C$_{4}$Cl$_{3}$CoO$_{4}$Si [R3, rhombohedral] by HSE06+D3 => cell volume V (hexagonal axes) 779.4 Å³, number of atoms in the cell 39
Al$_{2}$NiRh [Fm$\bar{3}$m, cubic] by GGA-PBEsol => cell volume V 201.1 Å³, number of formula units Z 4